Calculated properties

NaLiS (P4/nmm) was studied in r2SCANh, where its magnetic moment equals 0.00 μB/formula unit.